First-principles data

| Compound | System | Functional | Binding energy (positive if they attract) (Fermi level at the host's own trapped hole's level) [eV] | Binding energy (positive if they attract) (Fermi level at mid-gap) [eV] | Binding energy (positive if they attract) (Fermi level at the conduction band's bottom) [eV] | Binding energy (positive if they attract) (between neutral defects) [eV] |
|---|---|---|---|---|---|---|
| beta-gallium oxide | Ge_{Ga}–Mg_{Ga} | HSE06 | 0.01 | 0.48 | 0.48 | 3.88 |